First-principles data

| Crystal | Symmetry | Functional | Remark | Result |
|---|---|---|---|---|
| W$_2$CoPtNi$_2$ | P4mm, tetragonal | PBEsol+DMFT | - | electronic specific heat coefficient 23.058 mJ/(mol K²) |
| Ba$_7$Ca$_8$SnO$_{16}$ | Pmn2$_1$, orthorhombic | r2SCAN, harmonic, at constant volume | - | lattice specific heat at 298 K in the harmonic approximation (r2SCAN) 701 J/(mol K) |
| W$_2$PdPt$_8$ | C2/m, monoclinic | r2SCAN | - | formation energy relative to the convex hull 40 meV per atom; cohesive energy E$_c$ 6.17 eV atom⁻¹; electronic density of states at the Fermi level N(E$_F$) 0.80 per eV per atom; unrenormalised electronic heat capacity coefficient 20.9 mJ/(mol K²); theoretical density 20.12 g/cm³; ΔH$_f$ (incl. SOC) -0.198 eV atom⁻¹ |
| Ni3PtO6 | R3 | r2SCAN+U | - | formation energy relative to the convex hull 17 meV per atom; electronic density of states at the Fermi level N(E$_F$) 0.17 per eV per atom; unrenormalised electronic heat capacity coefficient 4.1 mJ/(mol K²); theoretical density 7.84 g/cm³; ΔH$_f$ (incl. SOC) -0.959 eV atom⁻¹ |
| ErCuPb | P63mc | r2SCAN | 4f levels left out | formation energy relative to the convex hull 29 meV per atom; electronic density of states at the Fermi level N(E$_F$) 0.12 per eV per atom; unrenormalised electronic heat capacity coefficient 0.84 mJ/(mol K²); theoretical density 11.13 g/cm³; ΔH$_f$ (incl. SOC) -0.496 eV atom⁻¹ |
| BaCoP | P4/nmm, tetragonal | r2SCAN+rVV10 | - | formation energy relative to the convex hull 74 meV per atom; cohesive energy E$_c$ 4.40 eV atom⁻¹; electronic density of states at the Fermi level N(E$_F$) 0.46 per eV per atom; unrenormalised electronic heat capacity coefficient 3.27 mJ/(mol K²); theoretical density 5.15 g/cm³ |
| Pd$_6$BiSe$_2$ | I4mm, tetragonal | r2SCAN | - | formation energy relative to the convex hull 61 meV per atom; cohesive energy E$_c$ 3.78 eV atom⁻¹; electronic density of states at the Fermi level N(E$_F$) 0.64 per eV per atom; unrenormalised electronic heat capacity coefficient 13.59 mJ/(mol K²); theoretical density 10.02 g/cm³; ΔH$_f$ (incl. SOC) -0.204 eV atom⁻¹ |
| Sr2LaF8 | Immm | r2SCAN | - | lattice vibrational entropy at 50 K 26 J/(mol K); lattice vibrational entropy at 100 K 92 J/(mol K); lattice vibrational entropy at 200 K 220 J/(mol K); lattice vibrational entropy at 298 K 315 J/(mol K); lattice vibrational entropy at 600 K 496 J/(mol K); lattice vibrational entropy at 1000 K 635 J/(mol K) |